Computed values

Sr2La2Cr3MoO12 [C2/m] / r2SCAN+U / valence-band effective DOS at 300 K: 3.4e+20 per cm³ / energy separation to the next valence band of the same spin: 0.38 eV / depth of the opposite-spin valence-band top below the VBM: 0.46 eV
rhombohedral GdKSe2 [R-3m, no. 166], with the lattice vectors of GdTlSe2 / DFT-PBEsol / net spin moment: 1.75 μB/atom
trigonal Tb2SiCl2 [P-3m1, no. 164], Zr(Tb), at the chemical potential limit most favorable to the defect / r2SCAN+rVV10 with HSE06 band edges / formation energy in the +1 charge state with the Fermi level at the valence band maximum: 0.92 eV / formation energy in the 0 charge state with the Fermi level at the valence band maximum: 1.10 eV
orthorhombic La3Ga2Sn3 [Cmcm, no. 63] / DFT-r2SCAN / electric field gradient V_zz at Ga: 4.28 ×10²¹ V/m² / quadrupole asymmetry parameter for gallium: 0.53 / Ga quadrupolar coupling magnitude: 17.7 MHz / highest NQR transition frequency for Ga: 9.26 MHz